Computed values

| Crystal | Symmetry | Method | Result |
|---|---|---|---|
| monoclinic YO(OH) | - | DFT-r2SCAN | root mean square displacement (RMSD) of Y along the crystallographic a axis at 298 K 0.069 Å; rms displacement of Y along the b axis at 298 K 0.064 Å; root-mean-square displacement of yttrium along the c axis at 298 K 0.065 Å; root mean square displacement (RMSD) of O along the crystallographic a axis at 298 K 0.079 Å; rms displacement of O along the b axis at 298 K 0.093 Å; root-mean-square displacement of oxygen along the c axis at 298 K 0.081 Å |
| Ru3Al2B2 | Cmmm | DFT-r2SCAN | root mean square displacement (RMSD) of B along the crystallographic a axis at 298 K 0.063 Å; rms displacement of B along the b axis at 298 K 0.074 Å; root-mean-square displacement of boron along the c axis at 298 K 0.077 Å |
| tetragonal spinel FeCr<sub>2</sub>O<sub>4</sub> | - | r²SCAN+U | root-mean-square displacement of iron along the c axis at 298 K 0.065 Å; square root of the mean-square displacement (MSD) of Fe along an axis normal to c at 298 K 0.085 Å; root-mean-square displacement of chromium along the c axis at 298 K 0.057 Å; square root of the mean-square displacement (MSD) of Cr along an axis normal to c at 298 K 0.058 Å; root-mean-square displacement of oxygen along the c axis at 298 K 0.067 Å; square root of the mean-square displacement (MSD) of O along an axis normal to c at 298 K 0.068 Å |
| CoNi<sub>7</sub> | P-6m2 | DFT-r2SCAN | root-mean-square displacement of cobalt along the c axis at 298 K 0.069 Å; square root of the mean-square displacement (MSD) of Co along an axis normal to c at 298 K 0.069 Å; root-mean-square displacement of nickel along the c axis at 298 K 0.069 Å; square root of the mean-square displacement (MSD) of Ni along an axis normal to c at 298 K 0.072 Å |
| Ba<sub>2</sub>Cu<sub>2</sub>CoO<sub>2</sub>S<sub>2</sub> | I4/mmm | DFT-r2SCAN | root-mean-square displacement of oxygen along the c axis at 298 K 0.113 Å; square root of the mean-square displacement (MSD) of O along an axis normal to c at 298 K 0.090 Å; root-mean-square displacement of sulfur along the c axis at 298 K 0.103 Å; square root of the mean-square displacement (MSD) of S along an axis normal to c at 298 K 0.091 Å |
| PbFe3(PO4)(SO4)(OH)6 | R3m | r²SCAN+U | root-mean-square displacement of phosphorus along the c axis at 298 K 0.064 Å; square root of the mean-square displacement (MSD) of P along an axis normal to c at 298 K 0.083 Å; root-mean-square displacement of sulfur along the c axis at 298 K 0.066 Å; square root of the mean-square displacement (MSD) of S along an axis normal to c at 298 K 0.080 Å; root-mean-square displacement of oxygen along the c axis at 298 K 0.093 Å; square root of the mean-square displacement (MSD) of O along an axis normal to c at 298 K 0.100 Å |
| TmBi2O4I | P4/mmm | DFT-r2SCAN | root-mean-square displacement of thulium along the c axis at 298 K 0.088 Å; square root of the mean-square displacement (MSD) of Tm along an axis normal to c at 298 K 0.071 Å; root-mean-square displacement of bismuth along the c axis at 298 K 0.077 Å; square root of the mean-square displacement (MSD) of Bi along an axis normal to c at 298 K 0.073 Å; root-mean-square displacement of oxygen along the c axis at 298 K 0.095 Å; square root of the mean-square displacement (MSD) of O along an axis normal to c at 298 K 0.080 Å |
| monoclinic KClO<sub>3</sub> | P2<sub>1</sub>/m | DFT-r2SCAN | root mean square displacement (RMSD) of O along the crystallographic a axis at 298 K 0.171 Å; rms displacement of O along the b axis at 298 K 0.180 Å; root-mean-square displacement of oxygen along the c axis at 298 K 0.209 Å |